We ran r2SCAN with HSE06 band edges on Li substituting for Ca in Ca₂O₈Se₃ in No. 2 (site 2i at 0.21 0.34 0.04) and found that its number of unpaired electrons in the +1 charge state is 0.00, its number of unpaired electrons in the 0 charge state is 1 and its number of unpaired electrons in the -1 charge state is 0.00.
When TaPdGeSi in Pmn21 is calculated with HSE, the lowest optical phonon frequency at Γ (imaginary shown as negative) is 63.41 cm⁻¹.
We ran r²SCAN on the (321) surface of Rh3Ge7 in Im-3m and found that its surface energy is 0.9 J/m^2.
When Y3Au4Sn4 in Immm is calculated with r²SCAN, the avg. Im ε_inter for λ from 800 to 2500 nm is 29.
When alpha-CN₂Sr is calculated with r²SCAN, the ΔE_hull is 0.0 meV per atom, the cohesive energy is 5.73 eV atom⁻¹ and the density is 3.18 g/cc.
When chalcopyrite As₂BeGe is calculated with r²SCAN, the clamped-ion dielectric permittivity ε(∞) is 11.2, the ionic dielectric constant ε_ion is 1.06, the refractive index is 3.34, the optical anisotropy Δn is 0.016, the R (below Eg) is 0.291 and the electronic polarisability is 14.6 Å³ per formula unit.
We ran r2SCAN+rVV10 on recoil-free γ-ray resonance absorption by antimony-121 in SbSeSn₂ in No. 123 and found that its Sb isomer shift relative to InSb is -1.02 mm/s and its electric quadrupole interaction parameter eQV_zz for antimony is 0.69 mm/s.
We ran HSE on As₂BaO₈Si in No. 12 and found that its computed smallest valence-to-conduction band separation at the same k-point is 5.76 eV and its computed band gap with SOC is 5.63 eV.
We ran RPBE on Br₃Mo in No. 59 (remark: it relaxed far from the starting structure; in its own antiferromagnetic order) and found that its magnetic moment per atom is 0.0 μB/atom.
When O₇PbRb₂Si₂ in No. 15 is calculated with r²SCAN, the computed smallest direct gap including spin–orbit coupling (SOC) is 2.67 eV.
When HfMnO₆V₂ in No. 1 is calculated with r2SCAN+U, the μ_Mn is 4.15 Bohr magnetons.
We ran r²SCAN on the (2-1-13) surface of Y6Sc7Te14 in R-3 and found that its vacuum work function is 3.3 eV.
When the (101) face of Al₂O₆Sr₃ in No. 139 (3.7 Å film) is calculated with GGA-PBEsol, the VBM depth below vacuum is 4.9 eV.
We ran r²SCAN on AgF₉Hg₂K₃ in No. 164 and found that its E_form is -2.1 eV atom⁻¹.
When S₆Sc₂TeTl₂ in No. 12 (at 300 K) is calculated with r2SCAN+rVV10, the v_median of heat carriers along the axis of smallest κ is 1.2 km s⁻¹ and the median lifetime of the phonons responsible for heat conduction along the hardest heat-flow direction is 12 ps.
We ran r²SCAN on Ag₂Sc₃Zn₇ in No. 166 and found that its electronic density of states at the Fermi level N(EF) is 0.61 per eV per atom.
We ran r2SCAN with HSE06 band edges on Mg substituting for Al in ordered In₁.₅Al₀.₅O₃ in No. 148 (site 3b at 0 0 0.5, in the growth that favours it most) (remark: further charges may be stable) and found that its defect formation energy ΔHD,q (q = +1, EF = EV) is 2.50 eV, its defect formation energy ΔHD,q (q = 0, EF = EV) is 2.21 eV and its defect formation energy ΔHD,q (q = -1, EF = EV) is 3.07 eV.
We ran r²SCAN on the (001) surface of Sr2LaSbO6 in P21/c (ending in O over 2 Sr, O, 2 O, LaSb, 2 O, O, 2 Sr, O and O, from the bulk band edges) and found that its surface electron affinity χ is -0.1 eV.
When C10H16Cl5Cu3N4Se2 in C2/c is calculated with r2SCAN+rVV10, the C 2p electron count per atom (filled states) is 2.7, the C 2p-band center vs. VBM (occupied states) is -7.09 eV, the Se 4p electron count per atom (filled states) is 3.9, the Se 4p-band center vs. VBM (occupied states) is -4.16 eV, the Cl 3p electron count per atom (filled states) is 5.6 and the Cl 3p-band center vs. VBM (occupied states) is -4.15 eV.
When Ba3ScIr2O9 in P-3m1 is calculated with r²SCAN, the shear modulus G is 88.0 GPa, the E-modulus is 226 GPa, the ν is 0.28, the density is 8.18 g/cc, the bulk modulus of elasticity is 172 GPa and the universal anisotropy index A^U is 0.00.
We ran r2SCAN+rVV10 on Mg2SnSiAs4 in I-4 and found that its elastic constant C11 is 89.6 GPa, its elastic constant C12 is 45.4 GPa, its elastic constant C13 is 50.1 GPa, its elastic constant C33 is 75.8 GPa, its elastic constant C44 is 40.0 GPa and its elastic constant C66 is 34.0 GPa.
When C₃Ge₃Sc₄Ta₂ in No. 15 is calculated with r²SCAN, the resistivity–mean free path product along the worst axis is 62.7 ×10⁻¹⁶ Ω m².
When the actinium dihydride (111)/beryllium oxide (112̄0) contact is calculated with r2SCAN+rVV10 with HSE06 band edges (remark: this method failed a lab check: a barrier's change between two metals on one substrate), the n-type Schottky barrier height is 3.86 eV and the p-type Schottky barrier height is 5.74 eV.
When InO₃Y in No. 194 is calculated with GGA-PBEsol, the lowest optical phonon frequency at Γ (imaginary shown as negative) is -76.01 cm⁻¹.
When K₄LiPa₃Se₈ in No. 166 is calculated with r2SCAN+rVV10, the EFG Vzz (Li) is 0.01 ×10²¹ V/m².
When BaNiPaSe₄ in No. 11 is calculated with r2SCAN+rVV10, the electronic density of states at the Fermi level N(EF) is 0.25 per eV per atom.
We ran r2SCAN+rVV10 on P4/nmm CuMnAs(110) on P63/mmc Ti2GaN(0001) and found that its work of separation is 3.55 J/m^2, its shortest distance across the interface is 2.53 angstrom and its contact potential difference is -0.718 eV.
We ran r²SCAN on Ga₃Sn₃Y₂ in No. 47 and found that its partial DOS of Y 4d states at EF per eV and Y atom is 0.44, its partial DOS of Ga 4s states at EF per eV and Ga atom is 0.095, its partial DOS of Ga 4p states at EF per eV and Ga atom is 0.28, its partial DOS of Sn 5s states at EF per eV and Sn atom is 0.076 and its partial DOS of Sn 5p states at EF per eV and Sn atom is 0.33.
When Au₂BaSSe₃Sn in No. 1 is calculated with r²SCAN (remark: signs depend on the cell's orientation), the NLO coefficient d13 is -5.44 pm/V, the NLO coefficient d33 is 4.31 pm/V, the NLO coefficient d14 is 3.76 pm/V and the NLO coefficient d32 is -0.15 pm/V.
When C₇HClKNO₄ in No. 14 is calculated with r2SCAN+rVV10, the N 2p electron count per atom (filled states) is 3.6, the N 2p-band center vs. VBM (occupied states) is -3.45 eV, the H 1s electron count per atom (filled states) is 0.3, the H 1s-band center vs. VBM (occupied states) is -8.71 eV, the Cl 3p electron count per atom (filled states) is 5.0 and the Cl 3p-band center vs. VBM (occupied states) is -3.35 eV.
When Fm-3m Al(111) on P-3m1 BaMg2P2(0001) is calculated with r2SCAN+rVV10, the shortest distance across the interface is 2.56 angstrom and the interface dipole Δ is 1.13 eV.
We ran HSE on MnOPSi in No. 26 and found that its computed smallest valence-to-conduction band separation at the same k-point is 1.14 eV.